Calculated properties

Cd2SnMgO4 [Imm2] | DFT (LDA) (remark: doubtful: it relaxed to a cell whose proportions differ from the given one's by over 8%) | unit cell volume (16 atoms) 232.2 Å³
RbLiMgS2 [I-4m2, tetragonal] | TM | unit cell volume 225.2 Å³ | number of formula units Z 2
LiAg7 [Fm-3m, cubic] | DFT-PBEsol | unit cell volume 523.7 Å³ | number of formula units Z 4
K3Sb [P63/mmc] | PET-OMAD-S (machine-learned potential) | conventional cell volume (Z = 2) 333.3 Å³ | volume per atom 41.66 Å³
alpha-vanadium pentoxide [Pmmn, orthorhombic] | vdW-DF2 | unit cell volume 193.1 Å³ | number of formula units Z 2
AlB2N3 [P3m1, trigonal] | PBE+D3(BJ) | unit cell volume (Z = 2) 122.4 Å³ | volume per atom 10.20 Å³
La2Rh4FeAs3 [P-4m2, tetragonal] | DFT-HSE06 | unit cell volume 180.3 Å³ | number of atoms in the cell 10
HoAu3 [P63/mmc, hexagonal] | DFT-PBE | volume of the unit cell 161.0 Å³ | number of atoms in the cell 8